Calculated properties

[PBEsol] L11 CoPt: unit cell volume (hexagonal axes, Z = 3) = 78.30 Å³
[SCAN] MgGeN₂ in P3m1: unit cell volume (Z = 1) = 47.61 Å³
[rev-vdW-DF2] RuTi₂Hf in P4/mmm: cell volume V = 67.23 Å³, number of formula units Z = 1
[r2SCAN] Co₃Mg₂Si in P6₃/mmc: cell volume V (Z = 2) = 158.6 Å³
[PET-OMAD-S+D3(BJ) (machine-learned potential)] MoW₂SeS₃Te₂ in Cm: unit cell volume (18 atoms) = 340.3 Å³
[r2SCAN] V₅SiB₂ in I4/mcm: cell volume (Z = 4) = 354.2 Å³
[PBEsol] Ta₂O₅ in I4/mmm: unit-cell volume = 1582 Å³, number of formula units Z = 16
[r2SCAN] Ga₃InN₃As in Cm: volume of the unit cell = 239.7 Å³, number of atoms in the cell = 16
[r2SCAN] Al₂In₅P₇ in R3m: unit cell volume (hexagonal axes) = 1016 Å³, number of atoms in the cell = 42, volume per atom = 24.19 Å³
[MACE-MPA-0 (machine-learned potential)] NbTa₂TiSi₈ in Pmm2: unit-cell volume (Z = 1) = 175.3 Å³, volume per atom = 14.61 Å³
[HSE06] SnHgCu₂S₄ in I4̄2m: volume of the conventional unit cell (16 atoms) = 345.4 Å³
[PBE] SnAl2 in Immm: cell volume V = 124.8 Å³, number of formula units Z = 2, volume per atom = 20.80 Å³
[MACE-MPA-0+D3(BJ) (machine-learned potential)] GaInSc₂O₆ in R3̄: unit cell volume (hexagonal axes) = 366.5 Å³, number of formula units Z = 3
[PBE] Li4Tl2CTe in R-3m: cell volume V (hexagonal axes, Z = 3) = 475.7 Å³, volume per atom = 19.82 Å³
[PBE+D3(BJ)] SnZrSe₄ in P3m1: conventional cell volume = 151.0 Å³, number of formula units Z = 1, volume per atom = 25.16 Å³
[r2SCAN+U] MnThF6 in Pmn21: unit cell volume (Z = 2) = 203.8 Å³